First-principles data

Q: What does DFT-r2SCAN give for CaCrMnC2 (space group I-4m2)?
A: The cell volume (Z = 2) is 129.7 Å³.

Q: What does DFT-PBEsol give for IrCu (space group P-6m2)?
A: The unit cell volume is 26.09 Å³, the number of formula units Z is 1 and the volume per atom is 13.05 Å³.

Q: What does DFT-PBEsol give for Cr3Fe3Sn2 (space group Amm2)?
A: The cell volume (16 atoms) is 215.7 Å³ and the volume per atom is 13.48 Å³.

Q: What does MACE-MPA-0 (machine-learned potential) give for Sc3PtCu2 (space group P4/mmm)?
A: The unit cell volume (Z = 1) is 104.8 Å³ and the volume per atom is 17.47 Å³.